Calculated properties

- DyCo4B (space group P6/mmm): r²SCAN cell volume V (Z = 2) 146.6 Å³
- Sn3As4 (space group P-43m): PBEsol cell volume V (7 atoms) 192.2 Å³, volume per atom 27.46 Å³
- In2Al3GaAs4P2 (space group Cm): r²SCAN cell volume V 570.9 Å³, number of atoms in the cell 24
- SrTiO3 (space group R3m): PBEsol+U (remark: doubtful) cell volume V (hexagonal axes) 180.0 Å³, number of atoms in the cell 15, volume per atom 12.00 Å³
- B2 RhAl (space group Pm-3m): CHGNet 0.3.0 (machine-learned potential) cell volume V 27.14 Å³, number of atoms in the cell 2, volume per atom 13.57 Å³
- Hf3Pd4Si4 (space group Immm): r²SCAN cell volume V 348.9 Å³, number of atoms in the cell 22
- FeNiMn2O6 (space group R3): SevenNet-0 (machine-learned potential) (remark: not the ground state) cell volume V (hexagonal axes, Z = 3) 307.3 Å³
- Cs2K3NpS6 (space group C2/m): r2SCAN+rVV10 cell volume V 760.1 Å³, number of formula units Z 2
- Cs3Au2Br (space group P4/mmm): r²SCAN cell volume V (6 atoms) 238.5 Å³
- Sr2MgUO6 (space group P21/c): r²SCAN cell volume V (Z = 2) 275.8 Å³
- YAu4Hg2 (space group I4/mmm): PET-OMAD-S (machine-learned potential) cell volume V (14 atoms) 275.9 Å³
- Nb5VN3 (space group Cm): PBEsol cell volume V 229.0 Å³, number of formula units Z 2